tetragonal InAl$_{4}$P$_{2}$As$_{3}$ (space group I$\bar{4}$m2) by DFT (PBEsol) => unit cell volume 455.7 Å³, number of formula units Z 2, volume per atom 22.78 Å³
KCu14Ag3 (space group P-3m1) by DFT (r2SCAN) => cell volume V 596.2 Å³, number of formula units Z 2
monoclinic ZrTiS$_{4}$ (space group P2/m) by r²SCAN+D3(BJ) => unit-cell volume 125.1 Å³, number of formula units Z 1
cubic Co$_{2}$RuSn (space group Fm$\bar{3}$m) by DFT (PBEsol) => conventional cell volume (Z = 4) 215.4 Å³